Calculated properties

At the r²SCAN level, YSnGe (Cmcm) shows a flat-surface absorptance averaged over the solar spectrum of 41 %, a plasmonic quality factor −ε1/ε2 at 555 nm of 0.11, a reflectance R at λ = 555 nm of 55 %, a daylight transmittance at a film thickness of 10 nm of 28 % and a reflectivity difference ΔR between polarisations at λ = 555 nm of 9 points. At the r²SCAN level, RuBe (Pm-3m) shows a ρ of 8.60 g/cc, an E_coh of 5.20 eV per atom and a total DOS at the Fermi energy of 0.89 per eV per atom. According to r2SCAN+rVV10, potassium auride (P6_3/mmc) has a magnetic moment per atom of 0.00 μB/atom. According to r²SCAN, NaC2N3 (C2) has a shear modulus of elasticity of 20 GPa and a Young's modulus of elasticity of 52 GPa. According to PBE, LiAuSb (F-43m) (wavelength: 633, thickness: 10) has a smallest principal plasma frequency ħω_p of 6.00 eV, a width of the transparency window above the lowest plasmon of 0.00 eV, a reflectance R at λ = 633 nm of 62 %, a plasmonic quality factor −ε1/ε2 at 633 nm of 1.25, a perceptual lightness L* of 64 and a CIELAB a* of 31. According to HSE06, RbSiHF6 (P1) has a calculated band-gap energy of 9.32 eV. At the r2SCAN+rVV10 level, Ga3IrS3 (Cm) (remark: without LO-TO splitting) shows a top zone-centre optical mode of 372 1/cm. At the r2SCAN+rVV10 level, 3R-molybdenum sulfide selenide shows a heat of formation of -0.87 eV per atom. According to PBE, SrCaGa8 (Cmmm) has a mean atomic volume of 21.5 Å^3/atom. At the r²SCAN level, La2FeSb4 (P-42_1m) shows a ρ of 6.80 g/cc, an E_coh of 4.08 eV per atom and a total DOS at the Fermi energy of 0.425 per eV per atom. According to r2SCAN+D4, NiAs-type rhodium monotelluride has a magnetic moment per atom of 0.00 μB/atom. According to r2SCAN+rVV10, Li2GeSeS2 (Cmc2_1) has a mean atomic volume of 21.2 Å^3/atom. At the the Hubbard-I limit (on PBEsol, with multiplets scaled as the lanthanides' are) level, UNBr (P4/nmm) shows a valency of the f-element ion within the Hubbard-I approximation of 4 and an energy to transfer an electron from the valence band to the f shell (Hubbard-I) of 1.9 eV. At the r²SCAN level, LuRh2Ge2 (I4/mmm) shows a ρ of 10.28 g/cc, an energy relative to competing phases of 25 meV/atom, an E_coh of 5.47 eV per atom and a total DOS at the Fermi energy of 0.46 per eV per atom. According to PBEsol, ThNTe (P4/nmm) (wavelength: 633, thickness: 10) has a smallest principal plasma frequency ħω_p of 0.48 eV, a width of the transparency window above the lowest plasmon of 0.00 eV, a reflectance R at λ = 633 nm of 52 %, a plasmonic quality factor −ε1/ε2 at 633 nm of 0.00, a perceptual lightness L* of 59 and a CIELAB a* of 27. According to r2SCAN+rVV10, SrTh4Co3Ni (Pmmn) has a ρ of 9.81 g/cc, an E_coh of 5.41 eV per atom and a total DOS at the Fermi energy of 0.66 per eV per atom.